P4/mbm Mo3B2(201) on F-43m TiNiSn(110) | r²SCAN+rVV10 with HSE06 band edges (remark: this method failed a lab check: a barrier's change between two metals on one substrate) | n-SBH -0.01 eV | p-SBH 0.61 eV
zincblende Ge0.5Si0.5, W substitutional on Si (WSi) | r²SCAN with HSE06 band edges (remark: further charges may be stable) | (-1/0) CTL above the VBM 1.04 eV | (-1/0) CTL below the CBM 0.06 eV
KTlGeCl6 (space group F-43m) | PBEsol | volume per atom 25.0 A^3/atom
LaAs3O9 (space group C2221) | r2SCAN | energy above the convex hull 31 meV atom⁻¹ | crystal binding energy relative to isolated atoms 4.76 eV per atom | mass per unit volume 4.16 g/cc
Ti2Ta2Nb2C3 (space group C2/m), +1.5% (001) biaxial strain | WC | DOS within ~0.2 eV of EF 0.629 states/eV per atom
BaAsF5 (space group Pbcm) | r2SCAN | average volume of barium atoms by Bader partitioning 23.7 Å3 | average volume of arsenic atoms by Bader partitioning 16.0 Å3 | average volume of fluorine atoms by Bader partitioning 15.4 Å3
YSF (space group R-3m) | r2SCAN | calculated minimum direct energy gap 3.49 eV
CsPdF6 (space group R-3m) | HSE06 | DOS within ~0.4 eV of EF 0.754 states/eV per atom
PtO2(110) covered by MoP2(010) | r²SCAN+rVV10 | minimum distance across the interface d_min 1.59 Å | interface dipole Δ -2.10 eV
NaTl2GaBr4 (space group P2/m) | r²SCAN+rVV10 | per-atom electron population of the occupied Br(4p) states 5.4 | mean energy of the filled bromine 4p states measured from the valence band edge -2.80 eV
Rh12Ir3Cu (space group P4/mmm) | r2SCAN | NN Rh–Ir separation 2.66 Å | NN Rh–Cu separation 2.68 Å | nearest-neighbour Rh–Rh distance 2.68 Å
Sc6Sb3TeSe2 (space group C2/m) | r2SCAN | DOS at the Fermi level 0.49 per eV per atom
Y5AuZn2 (space group I4/mcm) | r2SCAN | worst-axis ρ0λ 37.4 ×10⁻¹⁶ Ω m²
Sc11Ga20TcO48 (space group F222) | HSE06 | calculated minimum direct energy gap 3.35 eV
NaHg2TcO4 (space group I-4m2) | r²SCAN+rVV10 | principal EFG component Vzz at the Na site 0.75 ×10²¹ V/m² | quadrupole asymmetry parameter for sodium 0.00 | size of the Na NMR quadrupolar coupling CQ 1.87 MHz | max. NQR freq. (Na) 0.937 MHz | principal EFG component Vzz at the Tc site -0.74 ×10²¹ V/m² | quadrupole asymmetry parameter for technetium 0.00
Hf2Ti4TaNb2 (space group P-1) | r2SCAN | NN Ti–Nb separation 2.70 Å | nearest-neighbour Ti–Ti distance 2.75 Å | NN Ti–Ta separation 2.80 Å | NN Hf–Ti separation 2.86 Å